Computed values

BaAg₂SiTe₂Se₂ [C2] by r2SCAN+rVV10 → CBM effective mass 0.42 m0
CsPt(SO₄)₂ [P1̄] by r²SCAN → CBM effective mass 8.30 m0
CdSc2SiO6 [R3] by PBEsol → CBM effective mass 0.58 m0
Li₃BiO(OH)₄·2H₂O [P1̄] by r2SCAN+rVV10 → CBM effective mass 1.70 m0
melilite-type La₂Be₂GeO₇ by r²SCAN → CBM effective mass 0.59 m0
CdAg2SnS4 [I-4] by HSE06 → CBM effective mass 0.17 m0
InSi₃C₃N [Pm] by PBEsol → CBM effective mass 0.43 m0
ErSc₂In₃Se₆ [C2/m] by r2SCAN+rVV10 → CBM effective mass 0.98 m0